DFT results

Calculations on rhombohedral BaTeO$_{3}$ (R3m, no. 160) with r2SCAN, on the structure from r2SCAN yield an ion-clamped dielectric constant from the r2SCAN meta-GGA of 4.46.